First-principles data

Q: What does r²SCAN+rVV10 give for Rb₂LiGdBr₆ [Fm-3m]?
A: The highest NQR line (Br) is 28.8 MHz.

Q: What does r²SCAN+rVV10 give for Cs2SrGeCl6 [Fm-3m]?
A: The highest NQR line (Cl) is 6.47 MHz.